Simulation summary

Task: estimate the DFT (PBE) result for Ca<sub>2</sub>BaPAs (space group P4mm).
Answer: volume of the unit cell (Z = 1) 183.7 Å³ and volume per atom 36.74 Å³

Q: What does DFT (PBEsol) give for Ca<sub>2</sub>OF<sub>2</sub> (space group P-3m1)?
A: The volume of the unit cell (Z = 1) is 67.44 Å³.

Q: What does DFT (PBE) give for CuAgBr<sub>2</sub> (space group P3m1)?
A: The volume of the unit cell is 107.9 Å³ and the number of atoms in the cell is 4.

Task: estimate the r2SCAN meta-GGA result for MgCa<sub>4</sub>Ba<sub>3</sub> (space group P4/mmm).
Answer: volume of the unit cell (8 atoms) 388.1 Å³ and volume per atom 48.51 Å³

Task: estimate the r2SCAN+rVV10 result for DySbTe<sub>3</sub> (space group R3m).
Answer: volume of the unit cell (hexagonal axes, 15 atoms) 498.4 Å³ and volume per atom 33.23 Å³

Q: What does r2SCAN meta-GGA give for RbIrPbH6 (space group P3m1)?
A: The volume of the unit cell is 129.1 Å³ and the number of atoms in the cell is 9.

Q: What does PBE0 give for potassium magnesium carbonate (space group R-3m)?
A: The volume of the unit cell (hexagonal axes) is 404.2 Å³, the number of atoms in the cell is 33 and the volume per atom is 12.25 Å³.

Task: estimate the r2SCAN meta-GGA result for Ga<sub>6</sub>Rh<sub>5</sub> (space group Immm).
Answer: volume of the unit cell 314.6 Å³ and number of atoms in the cell 22